r2SCAN predicts that Nb5Ru10ZnB4 (niobium ruthenium zinc boride) in P4/m, no. 83 has a bare Drude plasma energy of 3.36 eV, a lowest principal unscreened plasma frequency of 2.35 eV, a solar absorptance of an opaque sample of 45 %, a visible light transmission (VLT) through a 10 nm film of 12 %, a width of the hyperbolic frequency range of 0.00 eV and an average interband dielectric loss factor ε″ over the 800–2500 nm band of 18.
r2SCAN predicts that Rh2PtGa2 intermetallic in P-3m1, no. 164 has a bulk modulus K of 184 GPa.
r2SCAN predicts that Si2BC2P in Cmc2_1, no. 36 has a shear modulus G of 190 GPa and a tensile modulus of 434 GPa.
r2SCAN gives Ni2Ge on GaAs(110) an interfacial energy σ of 1.03 J/m^2.
r2SCAN gives La4Co2Sn5 in C2/m an atomic volume of 27 Å^3/atom.
r2SCAN predicts that Sc5Au intermetallic in C2/m, no. 12 has a total spin magnetic moment with spin-orbit coupling of 1.82 μB per formula unit.
r2SCAN predicts that Y2Cu4Ga3Si in P-4m2 has a bare Drude plasma energy of 5.62 eV, a lowest principal unscreened plasma frequency of 4.96 eV, a lowest bulk plasmon energy of 14.41 eV, a −ε1/ε2 at 633 nm of 0.44, a solar absorptance of an opaque sample of 37 % and a visible light transmission (VLT) through a 10 nm film of 31 %.
LDA gives Zr6AlGa2N3 (zirconium aluminum gallium nitride) in C2/m, no. 12 (remark: doubtful: it includes the strain energy of another functional's geometry) a formation enthalpy of -1.4 eV atom⁻¹.
HSE06 + SOC gives In0.875Ga0.125As/In0.125Ga0.875Sb on In0.125Ga0.875Sb(001) a conduction band offset (In0.125Ga0.875Sb relative to In0.875Ga0.125As) of 0.757 eV, a valence band offset (In0.875Ga0.125As relative to In0.125Ga0.875Sb) of -0.469 eV, a calculated band gap Eg of In0.875Ga0.125As of 0.127 eV and a calculated band gap Eg of In0.125Ga0.875Sb of 0.416 eV.
r2SCAN predicts that La2Zn5Si3 in P4mm has a number of 5d electrons per lanthanum atom in filled states of 2.6, a lanthanum 5d band centre (filled states only, Fermi level at zero) of -3.03 eV, a number of 4f electrons per lanthanum atom in filled states of 0.2, a lanthanum 4f band centre (filled states only, Fermi level at zero) of -2.00 eV, a number of 3d electrons per zinc atom in filled states of 9.9 and a zinc 3d band centre (filled states only, Fermi level at zero) of -8.03 eV.
r2SCAN gives Fr2LiGa3F12 in R-3m a ΔE_hull of 0.0 meV per atom, a calculated density of 5.47 g/cc and a heat of formation with spin-orbit effects included of -3.029 eV atom⁻¹.
r2SCAN predicts that Sc5Co2IrIn2 intermetallic in P4/mbm, no. 127 has a N(EF) of 0.53 per eV per atom.
r2SCAN predicts that Sc2Hf3Zr2 intermetallic in C2/m, no. 12 has a stiffness coefficient c11 of 147 GPa, a stiffness coefficient c12 of 48.3 GPa, a stiffness coefficient c13 of 65.3 GPa, a stiffness coefficient c22 of 182 GPa, a stiffness coefficient c23 of 38.8 GPa and a stiffness coefficient c33 of 155 GPa.
r²SCAN, from the optical spectrum gives TmZn3 intermetallic in Pnma, no. 62 a free-carrier plasma energy of 3.99 eV.
r2SCAN gives NiAlON in P4/nmm, no. 129 a bulk modulus K of 189 GPa.
PET-OMAD-S (machine-learned potential) gives CaPd2Ag4 intermetallic in I4/mmm, no. 139 a frequency of the lowest Γ-point optical mode (negative values denote imaginary frequencies) of 62.17 cm-1.
r²SCAN+rVV10 gives C6H5NO5S in P-1, no. 2 a S quadrupolar coupling magnitude of 5.11 MHz and a highest S NQR frequency of 2.60 MHz.
r²SCAN+D3(BJ) predicts that C2H6Cd in P2_1/c, no. 14 (sheared by +2.25% between the [010] and [100] axes) has an effective mass of electrons of 0.95 mₑ.
r2SCAN gives the Sn(In) defect in Ca8PtIn2 intermetallic in P-1, no. 2 (substituted fraction x = 1/6) a lattice parameter a of 5.395 angstrom, a cell parameter along the b axis of 7.213 angstrom, a cell parameter along the c axis of 9.763 angstrom, an average distance from the dopant site to its 9 nearest neighbors of 3.364 angstrom and a change in cell volume per atom of -0.345 %.
HSE06 gives the Sc(Cu) defect in rhombohedral CuScO2 a double donor level (2+/+) above Ev of 1.97 eV, a double donor level (2+/+) below Ec of 1.62 eV, a donor level (+/0) above Ev of 2.44 eV, a donor level (+/0) below Ec of 1.16 eV, an acceptor level (0/-) above Ev of 3.17 eV and an acceptor level (0/-) below Ec of 0.43 eV.
r2SCAN gives Ga2BiSb2 (gallium bismuth antimonide) in P3m1, no. 156 (nonmagnetic calculation) an atomic volume of 30 Å^3/atom.
r²SCAN+rVV10 predicts that C7H17NaO10 in P21 has a me*[010] of 3.2 mₑ and an electron m* (∥ a) of 49 mₑ.
r2SCAN predicts that SnSi2S6 in C2/c, no. 15 has a formation enthalpy of -0.6 eV atom⁻¹.
r2SCAN predicts that Sr(ClO3)2 in Fdd2, no. 43 has an electron m* (∥ a) of 2.0 mₑ, a me*[010] of 2.6 mₑ and an effective electron mass in the c direction of 2.9 mₑ.